DFT results

r²SCAN gives RaSi6ON8 in Imm2 an electron occupation of the 3p subshell per silicon atom of 1.1, a silicon 3p band centre (filled states only, valence band top at zero) of -5.13 eV, an electron occupation of the 2p subshell per oxygen atom of 5.2, an oxygen 2p band centre (filled states only, valence band top at zero) of -4.76 eV, an electron occupation of the 2p subshell per nitrogen atom of 4.6 and a nitrogen 2p band centre (filled states only, valence band top at zero) of -3.48 eV.
r²SCAN+rVV10 predicts that RbCuZnSe2 in Cmme has an electric field gradient V_zz at Rb of 0.67 ×10²¹ V/m², an asymmetry parameter η of the Rb EFG tensor of 0.82, a magnitude of e²qQ/h at the Rb site of 2.17 MHz, a frequency of the uppermost Rb NQR line of 1.20 MHz, an electric field gradient V_zz at Cu of -9.86 ×10²¹ V/m² and an asymmetry parameter η of the Cu EFG tensor of 0.35.
HSE06 gives the point defect Zn_{Cu} in TiCoCuAl in F-43m (1/8 substitution) a D(E) averaged from about 0.4 eV below to about 0.4 eV above E_F of 0.581 states/eV per atom.
r²SCAN+rVV10 predicts that iodosyl trifluoride(011) surface in P2_12_12_1 (top layer F, then F and F) has a scalar surface stress ½ Tr f (positive if tensile) of 0.0 N/m.
HSE06 predicts that NiMo2O6 in Pbcn has a computed minimum direct energy gap of 1.40 eV and a crystal density of 5.92 g cm⁻³.
r²SCAN gives ordered Sc0.75Ga0.25N in Pmn2_1 a heat of formation of -1.8 eV per atom.
r²SCAN predicts that K2Cu3(SeO3)4 in P-1 has a hole effective mass m_h* at 21° from [100] of 16 m₀ and a m*_h (6° off [101]) of 29 m₀.
r²SCAN predicts that Ta2Ga in I4/mcm has a C11 of 340 GPa, a C12 of 148 GPa, a C13 of 125 GPa, a C33 of 363 GPa, a C44 of 162 GPa and a C66 of 131 GPa.